DFT results

Q: What does r²SCANh give for Ge₄Si₄B₉As₈N₉ (space group P3m1)?
A: The volume of the conventional unit cell (Z = 1) is 584.8 Å³ and the volume per atom is 17.20 Å³.

Task: estimate the DFT-PBEsol result for Ba₃Nb₂CrO₉ (space group P-3m1).
Answer: volume of the conventional unit cell (Z = 1) 194.3 Å³